Computed values

TlScF6 (space group No. 148) by r²SCAN -> magnetic moment per formula unit 0.00 μB
LiCaCd (space group No. 62) by r²SCAN -> total magnetic moment 0.00 μB per formula unit
LaRhH6 (space group No. 216) by r²SCAN -> net magnetisation per formula unit 0.00 μ_B
LiAcTe2 (space group Fm-3m) by GGA-PBE -> M_tot 0.00 μB per formula unit
LiInSi2O6 (space group No. 15) by r²SCAN+rVV10 -> magnetic moment 0.00 μB/formula unit
Fe3Co2Ir3 (space group No. 166) by r²SCAN -> total spin moment per formula unit 16.45 μB
FeCo4Pt (space group No. 191) by HSE -> magnetic moment per formula unit 11.24 μB
TiRuFeAl (space group No. 216) by GGA-PBEsol (remark: other calculations of this phase find no net moment) -> magnetic moment 0.77 μB/formula unit